Computed values

Q: What does PET-OMat-S (machine-learned potential) give for GaBP$_{2}$ (P-4m2, No. 115) (remark: doubtful: the cell and its end members may not have kept one structure)?
A: The mixing enthalpy with respect to F-43m BP and F-43m GaP is 227.3 meV atom⁻¹.